Task: estimate the DFT-r2SCAN result for CaSnTe2 [P4/mmm].
Answer: calculated band gap E_g 0.43 eV